## AcCd5 [P6/mmm, no. 191]
r2SCAN results
E_form: -0.28 eV/atom